First-principles data

Formula; Space group; Method; Remark; Result
Tl2Pd; I4/mcm, tetragonal; GGA-PBEsol; -; "volume of the unit cell 260.2 Å³; number of atoms in the cell 12; volume per atom 21.68 Å³"
TaTiHf2Nb2Si4; P2/m; r²SCAN; -; volume of the unit cell (10 atoms) 163.1 Å³
Cd4CF4; I4/mmm, tetragonal; GGA-PBE; -; volume of the unit cell (18 atoms) 255.1 Å³
ZnHg4Se5; R3m, rhombohedral; r²SCAN+rVV10; -; "volume of the unit cell (hexagonal axes) 828.6 Å³; number of atoms in the cell 30"
SnGe2N4; Pm, monoclinic; GGA-PBEsol; -; volume of the unit cell (14 atoms) 189.6 Å³
BiSbTe4; P3m1; r²SCAN; -; "volume of the unit cell (Z = 3) 632.7 Å³; volume per atom 35.15 Å³"
SrMoWS6; C2/c; r²SCAN; -; volume of the unit cell (Z = 4) 856.0 Å³
GaPd2La; R-3m, rhombohedral; r²SCAN+SOC; -; volume of the unit cell (hexagonal axes, Z = 3) 248.6 Å³
Gd2Si2O7; C2/m, monoclinic; BEEF-vdW; -; "volume of the unit cell 305.6 Å³; number of atoms in the cell 22; volume per atom 13.89 Å³"
CuMnBO3; P1; r²SCAN+U; -; volume of the unit cell (12 atoms) 139.0 Å³
fct FePt; -; PET-OMat-S (machine-learned potential); not the ground state; "volume of the unit cell (2 atoms) 26.01 Å³; volume per atom 13.01 Å³"
GaInS3; R3c, rhombohedral; MACE-MPA-0+D3(BJ) (machine-learned potential); -; volume of the unit cell (hexagonal axes, 30 atoms) 601.4 Å³
CoFeB2; Imm2, orthorhombic; OFR2; -; "volume of the unit cell 66.82 Å³; number of atoms in the cell 8"
SbI3F8; P-1; PBE+D3(BJ); -; volume of the unit cell (12 atoms) 268.6 Å³
CuAg2PSe4; I-4, tetragonal; HSE; -; volume of the unit cell (16 atoms) 377.9 Å³
La2Tm3Ru2; C2/c; r²SCAN; -; volume of the unit cell (Z = 4) 740.3 Å³
GeMoCSn; Pmm2, orthorhombic; PET-OMat-S (machine-learned potential); -; volume of the unit cell (4 atoms) 77.47 Å³
WSSe; P-6m2; GFN1-xTB (tight binding); -; "volume of the unit cell 214.9 Å³; number of formula units Z 4"
HfVTi2O8; P422; GGA-PBE; -; "volume of the unit cell 120.4 Å³; number of formula units Z 1"
AlScYN3; P3m1, trigonal; SevenNet-0+D3(BJ) (machine-learned potential); -; "volume of the unit cell 68.02 Å³; number of formula units Z 1"
MgZrRuGa; F-43m; PET-OMAD-S (machine-learned potential); -; "volume of the unit cell 264.8 Å³; number of atoms in the cell 16; volume per atom 16.55 Å³"
Zn4YCd; P6/mmm, hexagonal; optPBE-vdW; -; "volume of the unit cell 114.1 Å³; number of atoms in the cell 6"
RhSeBr; P3m1, trigonal; LDA; -; "volume of the unit cell 62.54 Å³; number of formula units Z 1; volume per atom 20.85 Å³"
Cd4MgSe2Te3; R3m, rhombohedral; r²SCAN; -; volume of the unit cell (hexagonal axes, 30 atoms) 968.9 Å³
In2ZnTe4; I-42m, tetragonal; r²SCAN+rVV10; -; "volume of the unit cell (Z = 2) 470.0 Å³; volume per atom 33.57 Å³"
AgZn2O(BO3); P21/c; r²SCAN; -; volume of the unit cell (32 atoms) 441.6 Å³
PuO2(SO4); P-1; r²SCAN+rVV10; -; "volume of the unit cell 224.0 Å³; number of atoms in the cell 16; volume per atom 14.00 Å³"
MoTi; Cmmm, orthorhombic; r²SCAN; -; "volume of the unit cell 63.27 Å³; number of atoms in the cell 4"
AlPt2Pd5; Pbam, orthorhombic; r²SCAN; -; "volume of the unit cell 236.3 Å³; number of atoms in the cell 16; volume per atom 14.77 Å³"
Ni4Au; R-3m; EAM (force field); -; "volume of the unit cell (hexagonal axes) 185.8 Å³; number of atoms in the cell 15; volume per atom 12.39 Å³"
HgZnSeTe; P3m1, trigonal; WC; -; "volume of the unit cell 113.2 Å³; number of formula units Z 1"
Ca2NaSbO; P4/mmm, tetragonal; r²SCAN+rVV10; -; "volume of the unit cell 104.4 Å³; number of atoms in the cell 5"